Simulation summary

1. orthorhombic ordered Lu2Si0.5Ge0.5S (#65): r2SCAN meta-GGA DOS within ~0.2 eV of EF 0.157 states/eV per atom
2. rhombohedral lithium tantalate (11-20)/tetragonal MgAs4(103) heterointerface: r²SCAN+rVV10 with HSE06 band edges valence band offset (LiTaO3 relative to MgAs4) -3.84 eV, conduction band offset (LiTaO3 relative to MgAs4) 0.01 eV
3. C32H30Cu2N6O6 (P-1): HSE06 hybrid DFT calculated band-gap energy 3.52 eV
4. orthorhombic AgBaLuSe3 (#63): HSE06 hybrid DFT calculated band-gap energy 2.05 eV
5. cubic NSc2Ti6 (#225), +3% uniaxial strain along [001]: revTPSS calculated band-gap energy 0.00 eV
6. tetragonal Bi2MnSr (#139), tin dissolved at low concentration: r²SCAN+rVV10 (remark: it replaces Bi) ΔH_soln (at solute saturation) 0.26 eV, relaxation volume ΔV_rel -3.0 Å³ per solute atom, solute magnetic moment 0.1 Bohr magnetons
7. orthorhombic Ni2W (#71): DFT (PBEsol) E_f -0.11 eV/atom
8. AlO3Sc perovskite (#62), silicon substituting for aluminum: r²SCAN with HSE06 band edges (remark: further charges may be stable) luminescence band width at 300 K for capture of a hole by the defect with charge 0 0.63 eV
9. tetragonal GeMn4 (#87), double counting: fixed, kelvin: 600: r²SCAN+DMFT at 600 K with a fixed double counting, paramagnetic DMFT bandgap Eg in the PM phase 0.0 eV, largest unscreened (instantaneous) local moment along one axis within DMFT 3.25 Bohr magnetons
10. trigonal S3Sc2 (#164): r²SCAN + SOC valence-band spin splitting 0.00 meV, valence-band spin-splitting coefficient α 0.00 eV Å, CB spin splitting 0.00 meV, k-linear conduction-band spin-splitting coefficient 0.00 eV Å
11. trigonal BaIn2LaSn2 (#164): r2SCAN meta-GGA shear elastic modulus 27.8 GPa, modulus of elasticity in tension 68.2 GPa, Poisson's ratio (μ) 0.23, theoretical density 6.21 g/cc, inverse volume compressibility 40.3 GPa, universal anisotropy index A^U 1.4
12. CaMg8Ga4 (I4/mmm): r2SCAN meta-GGA principal EFG component Vzz at the Ca site -1.17 ×10²¹ V/m², asymmetry parameter of the electric field gradient at Ca 0.00, magnitude of CQ(Ca) 1.15 MHz, position of the highest-frequency peak in the calcium NQR spectrum 0.247 MHz, principal EFG component Vzz at the Ga site 3.72 ×10²¹ V/m², asymmetry parameter of the electric field gradient at Ga 0.35
13. Mg3W4Se8Br6 (P312): G0W0 with spin-orbit coupling calculated band-gap energy 1.85 eV
14. BaLaCuTe3 (P21/m): r²SCAN+rVV10 Ba rms displacement from equilibrium along a, ⟨u_a²⟩^(1/2), at 298 K 0.116 Å, √⟨u_b²⟩ of Ba at 298 K 0.105 Å, √⟨u_c²⟩ of Ba at 298 K 0.123 Å, La rms displacement from equilibrium along a, ⟨u_a²⟩^(1/2), at 298 K 0.104 Å, √⟨u_b²⟩ of La at 298 K 0.094 Å, √⟨u_c²⟩ of La at 298 K 0.121 Å
15. beta-Br2Sr (#225), (111) surface plane: r2SCAN meta-GGA E_vac − E_VBM 7.07 eV
16. PdB2O4 (I-42d), self-trapped hole: r2SCAN meta-GGA self-trapping energy EST 0.01 eV, trap level above the valence band edge 0.35 eV, energy cost of the lattice distortion 0.34 eV
17. tetragonal Ir3RuSi4Zr2 (#115): r2SCAN meta-GGA Fermi-level DOS projected onto Zr 4d orbitals (per eV per Zr atom) 0.87, Fermi-level DOS projected onto Ru 4d orbitals (per eV per Ru atom) 0.39, Fermi-level DOS projected onto Ir 5d orbitals (per eV per Ir atom) 0.26, Fermi-level DOS projected onto Si 3p orbitals (per eV per Si atom) 0.18
18. P-43m Cu3TaSe4(110) on P63/mmc MoSe2(0001): r²SCAN+rVV10 with HSE06 band edges valence band offset (Cu3TaSe4 relative to MoSe2) 0.489 eV, conduction band offset (Cu3TaSe4 relative to MoSe2) 1.48 eV
19. COS (R3m): r²SCAN+rVV10 E_f -0.53 eV/atom
20. orthorhombic CoIn2Mg (#63): r²SCAN + SOC anisotropy constant K 0.78 MJ/m³, magnetocrystalline anisotropy (MCA) 0.37 meV per magnetic atom, magnetization due to electron spin 0.15 T
21. orthorhombic Ge2Ni3 (#63): r2SCAN meta-GGA bulk modulus K 166 GPa
22. rhombohedral Np3O12PtTl2 (#166): r2SCAN meta-GGA formation energy relative to the convex hull 80 meV atom⁻¹, atomization energy per atom 5.40 eV/atom, theoretical density 7.98 g/cc, heat of formation with spin-orbit effects included -2.263 eV/atom
23. tetragonal Ba2Cu3O6Sm (#123): HSE06 hybrid DFT (remark: 4f levels left out) calculated band-gap energy 2.29 eV
24. NiAl(110) on BN(110) (zinc blende structure): r²SCAN+rVV10 interfacial spacing d 1.88 Å
25. orthorhombic Ba3Si5 (#63): r2SCAN meta-GGA average Bader charge of Ba 1.21 e, average Bader charge of Si -0.72 e
26. Ti2S (Pnnm): r²SCAN+DMFT at 600 K with a fixed double counting proportion of states on the magnetic ions at the poorer edge of the DMFT band gap, defined as 0 if the gap is absent or set by a broad band 0.00 %
27. Ag8Sn (I4/mmm), (001) surface, 8.1 Å film: HSE06 hybrid DFT (remark: doubtful: it includes the strain energy of another functional's geometry) E_surf 0.79 J/m^2
28. monoclinic OS2Y2 (#14), tellurium substituting for sulfur (5-fold site), 1 in 16: r2SCAN meta-GGA unit-cell parameter a 8.382 Å, b 6.922 Å, c-axis length 6.894 Å, mean distance between the dopant and its 5 nearest neighbours 2.983 Å, relative change in volume per atom 2.164 %
29. monoclinic HgN6 (#5), on the lattice of ZnN6: DFT (PBEsol) (remark: doubtful: two programs disagree under PBEsol) calculated smallest direct gap 1.597 eV
30. orthorhombic Ca3H2Pb (#63), free carriers (electrons): HSE06 + SOC thermoelectric power (TEP) at 600 K with doping of 1e+18 per cubic centimetre -162 μV K⁻¹, thermoelectric power (TEP) at 600 K with doping of 1e+19 per cubic centimetre -242 μV K⁻¹, thermoelectric power (TEP) at 600 K with doping of 1e+20 per cubic centimetre -97 μV K⁻¹
31. hexagonal zinc oxide (10-10) with an orthorhombic barium carbonate (001) overlayer: r²SCAN+rVV10 W_sep 1.11 J/m^2, shortest interfacial contact distance 2.04 Å, interfacial dipole -3.35 eV
32. cubic Cs3FO4Te (#215), +3% biaxial strain in the (111) plane: DFT (PBEsol) (remark: without LO-TO splitting) highest-frequency Γ mode without LO–TO splitting 761 cm-1